Simulation summary

According to BLYP, trigonal AuPt2Sr6 [P-31m, no. 162] has a unit cell volume of 369.7 Å³ and a number of formula units Z of 1.

At the TM level, rhombohedral thallium hexafluoroantimonate (TlSbF6) [R-3, no. 148] shows a volume of the unit cell (hexagonal axes) of 362.1 Å³, a number of atoms in the cell of 24 and a volume per atom of 15.09 Å³.

According to PBE+U, KGdMo2O8 [P-1] has a unit cell volume of 363.1 Å³, a number of formula units Z of 2 and a volume per atom of 15.13 Å³.

At the PET-MAD-S 1.6 (machine-learned potential) level, cubic francium astatide (FrAt) [Pm-3m, no. 221] shows a volume of the unit cell (2 atoms) of 120.1 Å³.

At the r²SCAN+rVV10 level, rhombohedral Ce3InS8Tl3 [R-3m, no. 166] shows a volume of the unit cell (hexagonal axes, Z = 3) of 1278 Å³.

At the PBEsol level, monoclinic CuS2SeY4 [P2/m, no. 10] shows a unit cell volume (Z = 1) of 171.7 Å³.

At the GFN1-xTB (tight binding) level, monoclinic Al5AsP4 [Cm, no. 8] shows a unit cell volume of 429.1 Å³ and a number of formula units Z of 2.

According to optB88-vdW, monoclinic Mo2SSeTe6W2 [Cm, no. 8] has a volume of the unit cell of 614.2 Å³ and a number of atoms in the cell of 24.

At the PBEsol level, La2Lu3Pd2Ag2 [I4/mmm] shows a unit-cell volume of 414.2 Å³ and a number of formula units Z of 2.

At the r²SCAN level, orthorhombic BaCuLuS3 [Cmcm, no. 63] shows a unit cell volume (Z = 4) of 541.9 Å³.

At the AM05 level, rhombohedral C2TaV2 [R-3m, no. 166] shows a unit cell volume (hexagonal axes, 15 atoms) of 163.1 Å³.

At the PBEsol level, cubic SrYZn2 [Fm-3m, no. 225] shows a conventional cell volume (Z = 4) of 390.1 Å³ and a volume per atom of 24.38 Å³.

According to PBEsol, tetragonal MoNbRu3V [P4mm, no. 99] has a unit cell volume (6 atoms) of 86.18 Å³.

According to PBEsol, orthorhombic phosphorus pentabromide (PBr5) [Pbcm, no. 57] has a unit cell volume of 870.4 Å³ and a number of formula units Z of 4.

At the BEEF-vdW level, monoclinic europium oxysulfate (Eu2O2(SO4)) [C2/c, no. 15] shows a unit cell volume (Z = 4) of 476.3 Å³.

According to PET-OMAD-S (machine-learned potential), BaSrMgAs2 [Cmc21] has a volume of the conventional unit cell of 596.3 Å³ and a number of atoms in the cell of 20.

According to r²SCAN, hexagonal Fe3Lu2Mo [P63/mmc, no. 194] has a unit cell volume (12 atoms) of 198.1 Å³ and a volume per atom of 16.51 Å³.

At the PET-OMAD-S (machine-learned potential) level, orthorhombic Ca2Ga4GeSn [Cmmm, no. 65] shows a cell volume of 325.4 Å³, a number of formula units Z of 2 and a volume per atom of 20.34 Å³.

According to r²SCAN+U, tetragonal BaCaCu2O4 [P4/mmm, no. 123] has a unit cell volume of 106.6 Å³ and a number of formula units Z of 1.

At the TPSS level, cubic Ag7Pd [Fm-3m, no. 225] shows a cell volume V (Z = 4) of 534.7 Å³ and a volume per atom of 16.71 Å³.

According to r²SCAN+D3(BJ)-ATM, spinel copper(II) gallate (remark: doubtful: the cell's symmetry or starting geometry may have kept it from a lower structure) has a unit cell volume (56 atoms) of 572.8 Å³ and a volume per atom of 10.23 Å³.

At the SevenNet-0 (machine-learned potential) level, Hf6Co4SiGe5 [Cm] shows a volume of the conventional unit cell of 509.8 Å³, a number of atoms in the cell of 32 and a volume per atom of 15.93 Å³.

According to PBE, hexagonal LaRu2 [P63/mmc, no. 194] has a unit-cell volume of 229.0 Å³ and a number of formula units Z of 4.

According to PBE, delta-tungsten mononitride [P-6m2, no. 187] has a cell volume V of 20.64 Å³ and a number of atoms in the cell of 2.

At the PBEsol level, hexagonal CGaMnZr [P-6m2, no. 187] shows a unit-cell volume (Z = 2) of 108.0 Å³.

According to r²SCAN, orthorhombic FO4ThV [Pnma, no. 62] has a unit cell volume (Z = 4) of 441.3 Å³ and a volume per atom of 15.76 Å³.

At the r²SCAN+rVV10 level, orthorhombic GeSeTe [Pmm2, no. 25] shows a cell volume (Z = 1) of 85.74 Å³.

At the r²SCAN level, Mo3Se4 [R-3] shows a volume of the unit cell (hexagonal axes) of 932.0 Å³ and a number of atoms in the cell of 42.

At the PBE level, monoclinic Li2O3 [C2/m, no. 12] shows a volume of the unit cell (20 atoms) of 192.1 Å³ and a volume per atom of 9.604 Å³.

According to LDA, rock salt strontium telluride has a conventional cell volume of 278.0 Å³, a number of atoms in the cell of 8 and a volume per atom of 34.75 Å³.

At the WC level, D022 Ni3V shows a conventional cell volume of 85.89 Å³ and a number of formula units Z of 2.

At the r²SCAN level, TbCl2F [C2/c] shows a cell volume of 331.4 Å³ and a number of formula units Z of 4.